First-principles data

Compound & Symmetry & Functional & Result \\
\hline
SrSbTe2F & #129 & r2SCAN+rVV10 & EFG V_zz (F) -0.44 ×10²¹ V/m²; F quadrupolar asymmetry parameter η_Q 0.00 \\
TlAuSe & #74 & r2SCAN+rVV10 & EFG V_zz (Tl) -15.3 ×10²¹ V/m²; Tl quadrupolar asymmetry parameter η_Q 0.61; EFG V_zz (Se) -23.1 ×10²¹ V/m²; Se quadrupolar asymmetry parameter η_Q 0.06 \\